DFT results

We ran r2SCAN on Ca3Ir2O9 (R-3c) and found that its volume of the conventional unit cell (hexagonal axes, Z = 6) is 1002 Å³.
We ran PBE on LaBi2O4Cl (P4/mmm) and found that its unit cell volume (8 atoms) is 147.4 Å³.
When Ca5NbN5 (Pbcm) is calculated with r2SCAN, the unit cell volume is 714.6 Å³, the number of atoms in the cell is 44 and the volume per atom is 16.24 Å³.
When A15 V3Sb (Pm-3n) is calculated with SevenNet-0 (machine-learned potential), the unit cell volume (Z = 2) is 119.7 Å³.
We ran PBEsol on ordered MgPbS0.5Se1.5 (P3m1) and found that its unit cell volume is 244.9 Å³ and its number of atoms in the cell is 8.
We ran PET-MAD-S 1.6 (machine-learned potential) on LiSbS2 (C2/c) and found that its volume of the conventional unit cell is 345.0 Å³ and its number of atoms in the cell is 16.
When Sr2Zn2Al (Immm) is calculated with r2SCAN, the cell volume V (Z = 2) is 263.5 Å³.
When Nb3Rh3Pt2 (Pmmm) is calculated with r2SCAN, the cell volume V (Z = 1) is 123.0 Å³.
When FeGeN2 (Pna21) is calculated with r2SCAN, the cell volume V (Z = 4) is 182.7 Å³ and the volume per atom is 11.42 Å³.
When RbBF4 (P4/mbm) is calculated with LDA (remark: doubtful: it relaxed to a cell whose proportions differ from the given one's by over 8%), the unit cell volume (12 atoms) is 131.4 Å³ and the volume per atom is 10.95 Å³.
When bismuth selenide iodide (BiSeI) (Pnma) is calculated with PBEsol, the unit cell volume (Z = 4) is 384.1 Å³ and the volume per atom is 32.01 Å³.
We ran r2SCAN on ScHf2Si2 (P4/mbm) and found that its unit cell volume is 182.2 Å³, its number of atoms in the cell is 10 and its volume per atom is 18.22 Å³.